## tetragonal ordered Mg0.25Zn0.75Te in I-42m, #121, gap: own, wavelength: 589, thickness: 500
r2SCAN with independent particles and r2SCANh's gap, where absorption reaches 1 per μm results
threshold energy hν for an absorption coefficient of 1 per micron: 2.56 eV

## K2ZnTe2 in Ibam, gap: G0W0, wavelength: 589, thickness: 500
r2SCAN+rVV10 with independent particles and G0W0's gap, where absorption reaches 1 per μm results
remark: by direct transitions alone, 0.33 eV above the indirect gap
threshold energy hν for an absorption coefficient of 1 per micron: 3.94 eV